## orthorhombic Mo5Nb (133) in Cmmm, orthorhombic
r2SCAN+rVV10 results
work function: 4.0 eV